- As1 Nb1 Sb1 Ta1 in Pc: r2SCAN meta-GGA conventional cell volume 155.1 Å³, number of formula units Z 2
- AlBr2 in C2/m: rVV10 (remark: doubtful: it relaxed to a cell whose proportions differ from the given one's by over 8%) volume of the unit cell 385.1 Å³, number of formula units Z 4, volume per atom 32.09 Å³
- B1 Ba1 Br1 O3 Pb1 in P3: GGA-PBEsol conventional cell volume (7 atoms) 155.9 Å³
- C₉H₃F₂NO₂S in C2/c: r2SCAN+D3(BJ) unit cell volume 1666 Å³, number of atoms in the cell 144